DFT results

monoclinic ZnSiP in C2/m, No. 12 by r2SCAN => energy above hull (E_hull) 67 meV atom⁻¹, cohesion energy 3.38 eV/atom, N(EF) 0.009 per eV per atom, unrenormalised electronic heat capacity coefficient 0.06 mJ/(mol K²), theoretical density 3.61 g/cm³
orthorhombic SrCuNiP₂ in F222, No. 22, I-4m2 order by PBEsol+DMFT => electronic specific heat coefficient Cel/T 4.505 mJ/(mol K²)
tetragonal FePd₁₂Cu₃ in P4/mmm, No. 123 by r2SCAN => energy above hull (E_hull) 20 meV atom⁻¹, cohesion energy 4.18 eV/atom, N(EF) 0.95 per eV per atom, unrenormalised electronic heat capacity coefficient 35.7 mJ/(mol K²), theoretical density 11.14 g/cm³
triclinic Ag₂HgGeSe₃S in P1, No. 1 by r2SCAN+rVV10, harmonic, at constant volume => constant-volume heat capacity at 298 K (r2SCAN, harmonic approximation) 189.6 J/(mol K)
NiPtBi2 in P-3m1 by PBEsol+DMFT => electronic specific heat coefficient Cel/T 6.260 mJ/(mol K²)
rhombohedral Ca₂MgAl₃ in R3̄m, No. 166 by r2SCAN => energy above hull (E_hull) 25 meV atom⁻¹, cohesion energy 3.06 eV/atom, N(EF) 0.49 per eV per atom, unrenormalised electronic heat capacity coefficient 6.90 mJ/(mol K²), theoretical density 2.27 g/cm³
tetragonal SrAg₂Sb₂ in P4/nmm, No. 129 by r2SCAN+rVV10 => energy above hull (E_hull) 31 meV atom⁻¹, cohesion energy 3.27 eV/atom, N(EF) 0.25 per eV per atom, unrenormalised electronic heat capacity coefficient 2.95 mJ/(mol K²), theoretical density 7.06 g/cm³, energy of formation including the spin-orbit interaction -0.490 eV/atom
hexagonal CoCN₂ in P6₃/mmc, No. 194 by r2SCAN => vibrational contribution to the entropy at 50 K 2.8 J/(mol K), vibrational contribution to the entropy at 100 K 14.4 J/(mol K), vibrational contribution to the entropy at 200 K 42.8 J/(mol K), vibrational contribution to the entropy at 298 K 67.2 J/(mol K), vibrational contribution to the entropy at 600 K 120.0 J/(mol K), vibrational contribution to the entropy at 1000 K 164.8 J/(mol K)
hexagonal CdMoN₂ in P6₃/mmc, No. 194 by PBEsol+DMFT => electronic specific heat coefficient Cel/T 0.444 mJ/(mol K²)
tetragonal BaMgSbF in P4/nmm, No. 129 by PET-OMAD-S (machine-learned potential) => minimum optical phonon frequency ω_min at the Γ point (imaginary modes negative) 59.30 1/cm, average linear CTE at 300 K 21.63 ×10⁻⁶ K⁻¹, macroscopic Grüneisen parameter at 300 K 1.593, constant-pressure heat capacity (Cp) at 300 K 97.80 J/(mol K), entropy at 298.15 K 150.36 J/(mol K)
tetragonal LaCo₂B₂ in I4/mmm, No. 139 by r2SCAN => heat capacity at constant volume (50 K) 18.0 J/(mol K), heat capacity at constant volume (100 K) 44.5 J/(mol K), heat capacity at constant volume (200 K) 79.0 J/(mol K), heat capacity at constant volume (298 K) 97.5 J/(mol K), heat capacity at constant volume (600 K) 116.5 J/(mol K), heat capacity at constant volume (1000 K) 121.5 J/(mol K)
LaRh2Pt3 in Cmmm by PBEsol+DMFT => electronic specific heat coefficient Cel/T 13.674 mJ/(mol K²)